We ran r2SCAN on PrRh₂Si₂ (space group I4/mmm) and found that its unit-cell volume is 171.8 Å³ and its number of atoms in the cell is 10.
When BaAl₂S₄ (space group Ama2) is calculated with r2SCAN, the unit cell volume (28 atoms) is 717.9 Å³ and the volume per atom is 25.64 Å³.